Calculated properties

formula  space group  functional  result
NiAsTe4  #10  r²SCAN+rVV10  magnitude of e²qQ/h at the As site 30.9 MHz; max. NQR freq. (As) 15.5 MHz
HfTiCuAu  #99  r2SCAN  magnitude of e²qQ/h at the Ti site 14.1 MHz; max. NQR freq. (Ti) 3.03 MHz; principal EFG component V_zz at the Cu site -1.97 ×10²¹ V/m²; asymmetry parameter of the electric field gradient at Cu 0.00; magnitude of e²qQ/h at the Cu site 10.5 MHz; max. NQR freq. (Cu) 5.23 MHz